First-principles data

formula & space group & case & functional & remark & E_rel (reference: P2/m ordering, 46% unlike pairs) [meV atom⁻¹] \\
\hline
Y4SnPTe2 & Cmmm, no. 65 & P2/m-ordered, unlike-pair fraction 62% & r²SCAN+SOC & doubtful: it includes the strain energy of another functional's geometry & 59.69 \\